ZrHfH2 (#25) by PET-OMat-S (machine-learned potential) -> cell volume V 153.4 Å³, number of atoms in the cell 12